Simulation summary

| crystal | space group | case | functional | remark | result |
|---|---|---|---|---|---|
| corundum Al₂O₃ | - | vacancy-assisted diffusion of substitutional fluorine on oxygen sites, charge state +1 | CCSD(T) embedded in RPA+ | At the highest saddle the closed shell isn't the lowest electronic state; this method missed its lab check | barrier to long-range migration in 3D 4.87 eV |
| wurtzite GaN | P6₃mc, #186 | diffusion of interstitial titanium, charge state +3, unpaired electrons: 1 | r2SCAN | - | migration energy barrier Em parallel to the (0 0 1) plane 1.90 eV; activation barrier for 3D migration (upper bound) 2.14 eV |
| rock-salt MgO | - | magnesium vacancy hopping, charge state -2 | r2SCAN | not checked against measurements | migration barrier for the shortest hop (2.97 Å) 2.07 eV |
| ordered Mg₀.₈Zn₀.₂Cu | P4/mmm, #123 | diffusion of interstitial copper, path: the easiest | r2SCAN on a learned potential's paths | - | migration energy ΔEm 0.14 eV |
| rhombohedral AlLaO₃ | - | diffusion of interstitial nitrogen, charge state -1 | RPA+ on r2SCAN's orbitals | this method missed its lab check | barrier to long-range migration in 3D 1.22 eV |
| SiGe | - | Mg migration by the interstitial mechanism, ordered zinc-blende, charge +2 | RPA+ on HSE06's orbitals | - | barrier to long-range migration in 3D 0.93 eV |
| 4H-SiC | P6₃mc, #186 | diffusion of interstitial hydrogen, charge state -1 | HSE06 | - | migration energy barrier Em parallel to the (0 0 1) plane 2.50 eV |
| polar orthorhombic HfO₂ | - | diffusion of interstitial arsenic, charge state -1 | RPA+ on r2SCAN's orbitals | this method missed its lab check | activation energy for migration along [1 0 0] 0.57 eV |
| zinc-blende ZnS | - | diffusion of interstitial silver, charge state +1 | HSE06 | this method missed its lab check | barrier to long-range migration in 3D 0.29 eV |
| diamond-cubic C | - | diffusion of interstitial nitrogen, charge state 0, unpaired electrons: 1 | HSE06 | - | barrier to long-range migration in 3D 1.93 eV |
| bixbyite Y₂O₃ | Ia-3, #206 | vacancy-assisted diffusion of substitutional lanthanum on yttrium sites, charge state -3 | HSE06 | - | E_mig for 3D diffusion 2.79 eV; highest TS energy among impurity hops 2.44 eV |
| BN | F-43m | Sb migration by the interstitial mechanism, zinc-blende, charge -1 | HSE06 | - | E_mig for 3D diffusion 5.65 eV |
| NaGaCl4 | P212121 | Na migration by the vacancy mechanism, charge: 1, path: the easiest | r2SCAN+rVV10 on a learned potential's paths | - | migration energy ΔEm 0.60 eV |
| ThO2 | - | O migration by the vacancy mechanism, fluorite-type, charge +2 | RPA+ on r2SCAN's orbitals | not checked against measurements | migration barrier for the shortest hop (2.80 Å) 0.75 eV |
| anatase TiO₂ | I4₁/amd, #141 | vacancy-assisted diffusion of substitutional indium on titanium sites, charge state -5 | r2SCAN | The guest and the vacancy have formal charges of one sign, so they may repel, and be kept together only by the definition | migration barrier Em in the [0 1 0] direction 2.11 eV; highest TS energy among impurity hops 1.95 eV; activation barrier for 3D migration (upper bound) 2.39 eV |
| GeO2 | P3121 | N migration by the vacancy mechanism, α-quartz, on O's site, paired with a vacancy of O, charge -1 | HSE06 | At the highest saddle the closed shell isn't the lowest electronic state | E_mig for 3D diffusion 3.66 eV; highest TS energy among impurity hops 3.12 eV |